{"compound": "Br6Li2Ru", "space_group": "R-3, rhombohedral", "method": "rVV10", "cell volume (hexagonal axes) [Å³]": 665.9, "number of formula units Z": 3}
{"compound": "Al3AsBP3", "space_group": "Pm, monoclinic", "method": "DFT (r2SCAN)", "unit-cell volume [Å³]": 150.2, "number of atoms in the cell": 8}
{"compound": "HfSe6TaZr", "space_group": "R3, rhombohedral", "method": "rev-vdW-DF2", "unit cell volume (hexagonal axes, 27 atoms) [Å³]": 639.4}
{"compound": "Sb4Se3Te3", "space_group": "C2/m", "method": "DFT (PBEsol)", "cell volume [Å³]": 578.6, "number of formula units Z": 2}
{"compound": "Nb8Ru", "space_group": "I4/mmm, tetragonal", "method": "PET-OMat-S (machine-learned potential)", "cell volume (Z = 2) [Å³]": 319.5}
{"compound": "BeSe4Zn3", "space_group": "I-42m, tetragonal", "method": "r²SCAN+rVV10", "conventional cell volume (16 atoms) [Å³]": 335.2, "volume per atom [Å³]": 20.95}
{"compound": "CsRbPdSe2", "space_group": "Imm2", "method": "DFT (PBEsol)", "unit-cell volume (Z = 2) [Å³]": 300.1, "volume per atom [Å³]": 30.01}
{"compound": "Bi2NiO5", "space_group": "P-1, triclinic", "method": "r²SCAN+U+rVV10", "cell volume [Å³]": 810.9, "number of atoms in the cell": 64}
{"compound": "Co4FeNiPd2", "space_group": "Cm, monoclinic", "method": "EAM (force field)", "volume of the conventional unit cell [Å³]": 392.8, "number of formula units Z": 4}
{"compound": "Co5NbTi4", "space_group": "P4/mmm, tetragonal", "method": "DFT (r2SCAN)", "unit cell volume [Å³]": 136.1, "number of formula units Z": 1}
{"compound": "AlZn", "space_group": "R-3m, rhombohedral", "method": "DFT (r2SCAN)", "unit-cell volume (hexagonal axes, Z = 12) [Å³]": 362.2}
{"compound": "AlAsO3", "space_group": "R-3", "method": "DFT (r2SCAN)", "conventional cell volume (hexagonal axes, Z = 6) [Å³]": 391.8, "volume per atom [Å³]": 13.06}
{"compound": "Al3CuNi2", "space_group": "P-3m1, trigonal", "method": "hybrid DFT (HSE06)", "volume of the unit cell [Å³]": 73.04, "number of atoms in the cell": 6, "volume per atom [Å³]": 12.17}
{"compound": "NbO6Sr2Zr", "space_group": "P4/mmm, tetragonal", "method": "PET-MAD-S 1.6 (machine-learned potential)", "unit cell volume [Å³]": 137.2, "number of atoms in the cell": 10}
{"compound": "GaInSe3", "space_group": "P6_3/mmc, hexagonal", "method": "DFT (PBE)", "unit-cell volume (Z = 2) [Å³]": 258.6}
{"compound": "Cl3LaTe2Th", "space_group": "P4/nmm, tetragonal", "method": "r²SCAN+rVV10", "unit cell volume (Z = 2) [Å³]": 398.2}
{"compound": "lithium metaniobate", "space_group": "Cmcm, orthorhombic", "method": "r²SCAN+rVV10", "volume of the conventional unit cell (20 atoms) [Å³]": 228.8}
{"compound": "F6KW", "space_group": "Immm, orthorhombic", "method": "r²SCAN+U", "unit cell volume [Å³]": 374.6, "number of atoms in the cell": 16}
{"compound": "KLaO2", "space_group": "R-3m", "method": "r²SCAN+rVV10", "unit cell volume (hexagonal axes) [Å³]": 219.7, "number of atoms in the cell": 12}
{"compound": "Au2BaMg2", "space_group": "I4/mmm, tetragonal", "method": "DFT (r2SCAN)", "cell volume V (10 atoms) [Å³]": 251.9, "volume per atom [Å³]": 25.19}
{"compound": "ZnSnO", "space_group": "P1", "method": "r²SCAN+rVV10", "unit cell volume [Å³]": 1522, "number of formula units Z": 26, "volume per atom [Å³]": 19.51}
{"compound": "lutetium(III) phosphate", "space_group": "P4/nbm, tetragonal", "method": "hybrid DFT (HSE06)", "volume of the unit cell [Å³]": 126.1, "number of atoms in the cell": 12}
{"compound": "C2HfPb2Ti2", "space_group": "R-3m, rhombohedral", "method": "DFT (r2SCAN)", "cell volume V (hexagonal axes, Z = 3) [Å³]": 367.9}
{"compound": "Ru2Co3", "space_group": "Immm", "method": "DFT (PBEsol)", "unit-cell volume (10 atoms) [Å³]": 116.7}
{"compound": "Ga2AlPAs2", "space_group": "Cm", "method": "BLYP", "unit-cell volume [Å³]": 285.3, "number of atoms in the cell": 12, "volume per atom [Å³]": 23.77}
{"compound": "BIn9", "space_group": "P2_1/m, monoclinic", "method": "DFT (r2SCAN)", "cell volume (Z = 8) [Å³]": 1968, "volume per atom [Å³]": 24.60}
{"compound": "ScCo3B", "space_group": "Pm-3m", "method": "DFT (r2SCAN)", "conventional cell volume (Z = 1) [Å³]": 57.00}
{"compound": "Na4NdSe8Sm3", "space_group": "R-3m, rhombohedral", "method": "r²SCAN+rVV10", "volume of the conventional unit cell (hexagonal axes, 48 atoms) [Å³]": 1263, "volume per atom [Å³]": 26.31}
{"compound": "CSi3", "space_group": "P2/m, monoclinic", "method": "DFT (PBE)", "cell volume (8 atoms) [Å³]": 121.2}
{"compound": "kesterite CZGeSe", "method": "r²SCAN0", "unit cell volume [Å³]": 347.4, "number of atoms in the cell": 16}
{"compound": "CsMoO8WY", "space_group": "P3m1, trigonal", "method": "CHGNet 0.3.0 (machine-learned potential)", "volume of the unit cell [Å³]": 274.2, "number of formula units Z": 1}
{"compound": "AgN2P", "space_group": "I-42d, tetragonal", "method": "vdW-DF3-opt1", "unit cell volume [Å³]": 175.9, "number of formula units Z": 4, "volume per atom [Å³]": 10.99}